InAlP2 (F-43m); PBE+D3(BJ); volume of the unit cell: 1479 Å³; number of atoms in the cell: 64
Cs5AuSe2 (I4/mcm); r2SCAN+rVV10; cell volume (32 atoms): 1291 Å³
tetragonal LaPPd5 (P4/mmm); r2SCAN+SOC; unit cell volume: 120.0 Å³; number of atoms in the cell: 7
hexagonal Mn3N (P-6m2); PBEsol; cell volume V: 35.76 Å³; number of formula units Z: 1
orthorhombic BeTeZr (Cmcm); r2SCAN; conventional cell volume (Z = 4): 253.9 Å³
RbCuTiN2 (P-4m2); PET-MAD-S 1.6 (machine-learned potential); volume of the unit cell: 84.11 Å³; number of atoms in the cell: 5; volume per atom: 16.82 Å³
Li3PSeS3 (Aem2); MACE-MPA-0+D3(BJ) (machine-learned potential); volume of the unit cell (Z = 4): 615.2 Å³; volume per atom: 19.23 Å³
cubic K2Pt (Fm-3m); LDA; unit cell volume: 381.9 Å³; number of formula units Z: 4; volume per atom: 31.82 Å³
MnFe3Ni8 (Fmmm); MACE-MPA-0 (machine-learned potential); unit cell volume (Z = 4): 542.2 Å³
Ag2CuSn (P21/m); PBE; unit cell volume (8 atoms): 143.2 Å³
alpha-Mg2O4Si; PBE; unit cell volume: 298.4 Å³; number of formula units Z: 4
rhombohedral NiO3Tl (R3c); r2SCAN (remark: doubtful); unit cell volume (hexagonal axes, Z = 6): 321.6 Å³
rhombohedral Co3PdTi4 (R-3m); r2SCAN; unit-cell volume (hexagonal axes): 337.2 Å³; number of atoms in the cell: 24
monoclinic In2Na3O6Rh (C2/m); r2SCAN; cell volume V: 283.7 Å³; number of atoms in the cell: 24
cubic AgO3Sb (Fd-3m); r2SCANh; unit cell volume: 1078 Å³; number of atoms in the cell: 80
hexagonal B2CaPt6 (P6/mmm); rMS-RPBEl; unit cell volume: 146.2 Å³; number of atoms in the cell: 9; volume per atom: 16.25 Å³
trigonal AcCuH6Sr (P3m1); r2SCANh; unit cell volume: 104.8 Å³; number of atoms in the cell: 9
hexagonal Ba3Bi2N2Sr3 (P6_3/mmc); r2SCAN+rVV10; cell volume V: 614.6 Å³; number of formula units Z: 2
tetragonal CrN2Na (I-42d); PBE; unit cell volume (16 atoms): 216.4 Å³
rhombohedral Fe2O4Tm (R-3m); r2SCAN; volume of the conventional unit cell (hexagonal axes, Z = 3): 253.1 Å³
orthorhombic N3PZn2 (Cmc2_1); vdW-DF3-opt2; unit-cell volume (24 atoms): 253.0 Å³
orthorhombic InMoO4 (Cmmm); HSE06; cell volume V: 143.1 Å³; number of formula units Z: 2
orthorhombic AlIn3Sb4 (Pmm2); PBEsol; volume of the unit cell (8 atoms): 265.3 Å³
WPt3Se8 (C2/m); rev-vdW-DF2; volume of the unit cell (24 atoms): 511.4 Å³; volume per atom: 21.31 Å³
orthorhombic In3Nb5 (Cmmm); optPBE-vdW; volume of the unit cell (16 atoms): 310.9 Å³
tetragonal CuRh3 (I4/mmm); optB88-vdW; volume of the conventional unit cell: 108.8 Å³; number of atoms in the cell: 8
cubic Na (Im-3m); WC; cell volume: 72.59 Å³; number of atoms in the cell: 2
orthorhombic VW (Imma); r2SCAN; cell volume (8 atoms): 116.0 Å³
orthorhombic GeNb2Pt2Si (Pmc2_1); PET-OMat-S (machine-learned potential); unit cell volume: 190.5 Å³; number of formula units Z: 2
rhombohedral BeBi2Fr4 (R-3m); r2SCAN+rVV10; cell volume (hexagonal axes): 1122 Å³; number of atoms in the cell: 21
Hg3P2 (Pn-3m); r2SCAN; unit cell volume (Z = 2): 250.5 Å³
CdZn2S2Te (P3m1); r2SCAN; unit cell volume (6 atoms): 146.7 Å³